monoclinic BiO2 in C2/c
functional: r²SCAN
shortest O–X distance (X in the first shell): 2.090 Å
longest O–X distance (X = first-shell neighbor): 2.312 Å